- Ag$_2$BeSiO$_4$ [Pc, No. 7]: HSE06 minimum vertical separation between the two lowest conduction bands near the CBM (HSE06) 3.37 eV
- AgBiOF$_2$ [Cmcm, No. 63], at 300 K: r2SCAN third-order force as a percentage of the second-order force for classical thermal displacements 21, 4ph percentage of the scattering rate of heat-carrying modes 17, coherence contribution to lattice thermal conductivity in percent 16
- Na$_3$CuF$_7$ [Cm, No. 8]: HSE06 theoretical direct band gap 1.73 eV
- BaNiGe [C2/m, No. 12]: r2SCAN ε$_2$ at 3 eV excluding the intraband (Drude) term 7.9, ε$_2$ at 5 eV excluding the intraband (Drude) term 6.0
- Zr$_4$P$_3$S [R$\bar{3}$m, No. 166]: r2SCAN hyperbolic bandwidth 0.00 eV, average imaginary part of the interband relative permittivity (800–2500 nm) 27
- Ca$_3$YRh$_8$ [R3m, No. 160]: r2SCAN cell volume per atom 17.6 Å^3/atom
- SrPtTeO$_6$ [P312, No. 149]: HSE06 theoretical direct band gap 4.15 eV
- CaY$_2$ZrO$_6$ [R3, No. 146], Zr vacancy defect (VZr): r²SCAN with HSE06 band edges emission FWHM at room temperature for electron capture in charge state -3 0.65 eV